Within HSE06, substitutional Bi on the As site at the Al0.5Ga0.5As/GaAs(001) interface (1.56×10¹⁴ cm⁻²) is found to have a segregation energy from bulk GaAs of 0.00 eV, a segregation energy from bulk Al0.5Ga0.5As of -0.16 eV, an E(dopant in Al0.5Ga0.5As) − E(dopant in GaAs) of 0.17 eV and a band offset shift (Al0.5Ga0.5As − GaAs) of 0.00 eV.
Pd_Co at the 7-fold CoSi2(001)/Si(001) interface (1.69×10¹⁴ cm⁻²) was studied in r²SCAN (remark: the contact is strongly strained; an idealized interface; this method failed its lab check), where its segregation energy from bulk CoSi2 equals -0.65 eV.
Within r²SCAN, Al substituting for Si at the Er3Si5(11-21)/Si(001) interface (0.42×10¹⁴ cm⁻²) (remark: another sort of site lies lower; an idealized interface; this method failed its lab check) is found to have a segregation energy from bulk Si of -0.99 eV, a segregation energy from bulk Er3Si5 of 0.15 eV and an electron Schottky barrier height shift, doped minus undoped of -0.01 eV.
C in place of Si at the interface of C54-TiSi2(311) on Si(111) (0.43×10¹⁴ per cm²) was studied in r²SCAN (remark: another sort of site lies lower; the contact is strongly strained; an idealized interface; this method failed its lab check), where its segregation energy from bulk Si equals -0.84 eV and its ΔE_seg from C54-TiSi2 equals -2.18 eV.
Within HSE06, As substituting for Ge at the NiGe(010)/Ge(001) interface (1.55×10¹⁴ cm⁻²) (remark: the reference site may not be converged; an idealized interface; the same calculation in r2SCAN failed its lab check) is found to have a segregation energy from bulk Ge of -0.88 eV, a segregation energy from bulk NiGe of -0.28 eV and a partition energy in NiGe relative to Ge of -0.60 eV.
C54-TiSi2(010)/Si(001) interface with Sn substituted for Si (0.67×10¹⁴ cm⁻²) was studied in r²SCAN (remark: the contact is strongly strained; an idealized interface; this method failed its lab check), where its segregation energy from bulk Si equals -0.49 eV and its ΔE_seg from C54-TiSi2 equals -0.86 eV.
N in place of Si at the interface of C49-TiSi2(010) on Si(001) (1.69×10¹⁴ per cm²) was studied in r²SCAN (remark: another sort of site lies lower; the contact is strongly strained; an idealized interface; this method failed its lab check), where its segregation energy from bulk Si equals -2.61 eV, its difference in dopant formation energy, interface minus bulk C49-TiSi2 equals -2.50 eV and its ΔE_partition (Si → C49-TiSi2) equals -0.11 eV.
substitutional Be on the In site at the Au(001)/InP(001) interface (0.72×10¹⁴ cm⁻²) was studied in r²SCAN (remark: the reference site may not be converged; an idealized interface; this method failed its lab check on Si and Ge), where its segregation energy from bulk InP equals -0.44 eV.